| compound | symmetry | functional | result |
|---|---|---|---|
| AmAg₆F₁₂ | P1̄ | r2SCAN | nearest neighbours (Ag–F) 2.11 Å; nearest neighbours (Am–F) 2.11 Å |
| ordered TiPdSn₀.₅Ge₀.₅ | Pm | r2SCAN | nearest neighbours (Ti–Pd) 2.52 Å; nearest neighbours (Pd–Ge) 2.56 Å; nearest neighbours (Pd–Sn) 2.63 Å |
| SnCo₂Y₂GeC | Cm | r2SCAN | nearest neighbours (Co–C) 1.75 Å; nearest neighbours (Co–Ge) 2.37 Å; nearest neighbours (Co–Sn) 2.51 Å; nearest neighbours (Y–C) 2.58 Å |
| Ni₃La₄O₁₀ | Cmce | r2SCAN | nearest neighbours (Ni–O) 1.91 Å; nearest neighbours (La–O) 2.39 Å |
| C₈H₂₄La₂O₂₀P₄ | P1̄ | r2SCAN+rVV10 | nearest neighbours (H–O) 0.96 Å; nearest neighbours (H–C) 1.08 Å; nearest neighbours (C–C) 1.39 Å; nearest neighbours (P–O) 1.52 Å; nearest neighbours (La–O) 2.45 Å |
| Ac₂P₃N₇ | C2/c | r2SCAN | nearest neighbours (P–N) 1.57 Å; nearest neighbours (Ac–N) 2.55 Å |
| Ga₃Ru₂Co | P4/mmm | r2SCAN | nearest neighbours (Co–Ga) 2.52 Å; nearest neighbours (Ru–Ga) 2.57 Å |
| CoNb₂Si₂ | Immm | r2SCAN | nearest neighbours (Co–Si) 2.23 Å; nearest neighbours (Nb–Si) 2.67 Å |
| Ni₂Fe₇Y₃ | R3̄m | r2SCAN | nearest neighbours (Fe–Ni) 2.47 Å; nearest neighbours (Fe–Fe) 2.54 Å; nearest neighbours (Y–Ni) 2.95 Å; nearest neighbours (Y–Fe) 2.96 Å |
| ordered SrTe₀.₈S₀.₂ | I4/mmm | r2SCAN+rVV10 | nearest neighbours (Sr–S) 3.04 Å; nearest neighbours (Sr–Te) 3.22 Å |
| Fr2NaCu2Cl6 | C2/m | r2SCAN+rVV10 | nearest neighbours (Cu–Cl) 2.18 Å; nearest neighbours (Na–Cl) 2.72 Å; nearest neighbours (Fr–Cl) 3.62 Å |
| O3-type FeNaO₂ | - | r2SCAN+U | nearest neighbours (Fe–O) 2.06 Å; nearest neighbours (Na–O) 2.36 Å |